Simulation summary

The (11-20) surface of SiSn (space group P63mc) (4.2 Å film, hydrogen-capped) was studied in r2SCAN, where its surface electron affinity equals 2.6 eV.
Within r2SCAN, the (100) surface of Ti3Sn2O10 (space group Cmm2) (ending in 5 O over Ti6Sn4O10, from the bulk band edges) is found to have a surface electron affinity of 5.6 eV.
The (001) surface of Cd2Sn2SbP3 (space group C2) (ending in half a plane of Sb over Cd, from the bulk band edges) was studied in r2SCAN+rVV10, where its surface electron affinity equals 4.2 eV.
The (001) surface of Sr3SnS4 (space group I4/mmm) (ending in SrSnS2 over Sr2S2, from the bulk band edges) was studied in HSE06, where its surface electron affinity equals 2.7 eV.
Within r2SCAN, the (112) surface plane of Zr3GeO8 (space group I-42m) (O-terminated, with O and 2 O beneath, from the bulk band edges) is found to have a surface electron affinity of 2.9 eV.
Within LDA, the (010) surface plane of β-SrHN (slab thickness = 5.8 Å) is found to have a surface electron affinity of 1.5 eV.
Within HSE06, the (11-20) surface plane of Cs4BeP2 (space group R-3m) (slab thickness = 9.0 Å) is found to have a surface electron affinity of 1.6 eV.
Within r2SCAN+U, the (011) surface plane of Cs2KTiF6 (space group Immm) (terminated by half a plane of K, with Cs beneath, from the bulk band edges) (remark: The ionisation energy lies outside the usual range, so it may be wrong) is found to have a surface electron affinity of -0.3 eV.
The (100) surface plane of InRhO3 (space group Pnma) (slab thickness = 5.4 Å) was studied in HISS, where its surface electron affinity equals 4.6 eV.
Within HSE06, the (110) surface of AgCu2AsS4 (space group I-42m) (ending in AgAsS2 over S, from the bulk band edges) is found to have a surface electron affinity of 5.0 eV.
Within HSE12s, the (001) surface plane of calcium nitride hydride (space group Fd-3m) (slab thickness = 12.5 Å) is found to have a surface electron affinity of 1.3 eV.
The (001) surface of IrPTe (space group P213) (9.0 Å film) was studied in PBEsol, where its surface electron affinity equals 4.7 eV.
The (001) surface of Tb4N2Se3 (space group C2/m) (ending in half a plane of Se over Tb, from the bulk band edges) was studied in r2SCAN (remark: 4f levels left out), where its surface electron affinity equals 3.8 eV.
The (101) surface plane of Cu2InAlTe4 (space group I-4) (Cu-terminated, with Te and Cu beneath, from the bulk band edges) was studied in HSE06, where its surface electron affinity equals 3.7 eV.
Within HSE06, the (100) surface plane of Cu2SiO3 (space group Imm2) (Cu2SiO3-terminated, with Cu2SiO3 beneath, from the bulk band edges) is found to have a surface electron affinity of 4.6 eV.
The (100) surface plane of BeHgS2 (space group Pna2_1) (slab thickness = 6.4 Å) was studied in HSE06, where its surface electron affinity equals 3.7 eV.